First-principles data

When Sc6Ge5 (Ibam) is calculated with r2SCAN meta-GGA, the Bader volume averaged over Sc sites is 11.8 Å^3 and the Bader volume averaged over Ge sites is 29.2 Å^3. We ran r2SCAN meta-GGA on Sc2Ga2Al (P4/mbm) and found that its unscreened Drude plasma frequency ħω_p is 3.80 eV, its smallest principal value of unscreened ħω_p is 3.67 eV, its lowest volume plasmon energy E_p is 14.55 eV, its Q_LSP (−ε′/ε″) at 633 nm is 0.11, its solar absorptance at zero transmittance is 44 % and its T_vis of a 10 nm film is 26 %. When Ca2Ir3Si (R-3m) is calculated with HISS, the theoretical band gap is 0.00 eV. When Mn3Co (Pm-3m) is calculated with PET-OMat-S (machine-learned potential), the lowest zone-center optical phonon frequency (negative if imaginary) is 196.4 1/cm. We ran DD-RSH-CAM on a Mo substitutional on As in zinc orthoarsenate (P21/c) and found that its donor level (0/1+) above E_v is 4.75 eV, its donor level (0/1+) below E_c is 1.98 eV, its acceptor level (1-/0) above E_v is 6.50 eV and its acceptor level (1-/0) below E_c is 0.23 eV. We ran r²SCAN+SOC on C6H12K2MnN8O16 (P-1) and found that its anisotropy constant K is 0.015 MJ/m³, its magnetic anisotropy energy (MAE) is 0.044 meV per magnetic atom and its spin-only magnetisation is 0.13 T. When Li2Al2SeS3 (C2) is calculated with r2SCAN meta-GGA, the pressure coefficient of the band gap dE_g/dP is -46.2 meV/GPa, the theoretical volumetric deformation potential of the energy gap is 2.16 eV, the theoretical slope of the minimum direct gap vs. ln(V/V_0) is 2.16 eV and the modulus of hydrostatic compression is 46.7 GPa. We ran r²SCAN+U on SrAg2MnV2O8 (C2/c) and found that its bulk/shear modulus ratio is 2.70, its longitudinal speed of sound is 4.10 km s⁻¹, its transverse acoustic velocity is 2.04 km s⁻¹, its average elastic wave velocity v_m is 2.29 km s⁻¹, its θ_D is 286 K and its minimum phonon thermal conductivity is 0.80 W/m-K.